Computed values

We ran r2SCAN+U+rVV10 on cubic Cs₂PbMnCl₆ (Fm-3m) and found that its E_hull is 8 meV atom⁻¹, its mass density is 4.03 g/cc and its formation enthalpy with spin-orbit coupling is -1.837 eV atom⁻¹.

We ran r2SCAN+rVV10 on amorphous Sn79Zn21 oxide (remark: a learned potential made the glass; this method failed its lab check; its conductivities tend to be low) and found that its Allen–Feldman thermal conductivity κAF at T = 600 K is 0.908 W/(m K).

When BaCuO2 (Cmmm) is calculated with r2SCAN+D3(BJ)-ATM, the atomic volume is 14.9 Å3/atom.

When monoclinic ScOF (scandium oxyfluoride) (P2₁/c) is calculated with r2SCAN, the E_hull is 70 meV atom⁻¹, the cohesive energy per atom is 6.59 eV atom⁻¹ and the mass density is 3.60 g/cc.

When hexagonal CaCoOS (P6₃mc) (at 600 K) is calculated with r2SCAN, the a-axis κph within one 100 nm crystallite is 3.8 W/(m K), the lattice thermal conductivity along the b axis within a single 100 nm grain is 3.8 W/(m K) and the grain-interior phonon thermal conductivity parallel to c at 100 nm grain size is 2.3 W/(m K).

We ran r2SCAN on monoclinic KCN₅O₃ (P2/c) and found that its electric field gradient Vzz at C is 1.37 ×10²¹ V/m² and its asymmetry parameter of the electric field gradient at C is 0.18.

We ran r2SCAN with HSE06 band edges on a Mg antisite on the Cd site in orthorhombic Mg₂CdS₃ (Fdd2) and found that its unpaired electron number in the q = +1 state is 1 and its unpaired electron number in the q = 0 state is 0.00.

When cubic Ga₄SnBi (F-43m) is calculated with r2SCAN, the electric field gradient Vzz at Ga is -2.42 ×10²¹ V/m², the asymmetry parameter of the electric field gradient at Ga is 0.00, the size of the Ga NMR quadrupolar coupling CQ is 10.0 MHz, the highest Ga NQR frequency is 5.01 MHz, the electric field gradient Vzz at Sn is 0.00 ×10²¹ V/m² and the electric field gradient Vzz at Bi is 0.00 ×10²¹ V/m².